Compound  Symmetry  Case  Functional  Result
Sr4Mn3O10 (strontium manganese oxide)  #64  (010) surface, O-terminated, with Sr and Mn beneath  r²SCAN+U  local magnetic moment of the topmost Mn atoms 2.44 Bohr magnetons
austenitic Ni2FeGa (100)  -  terminated by half a plane of FeGa, with 2 Ni beneath  r2SCAN  local magnetic moment of the topmost Fe atoms 3.22 Bohr magnetons; local magnetic moment of the topmost Ni atoms 0.60 Bohr magnetons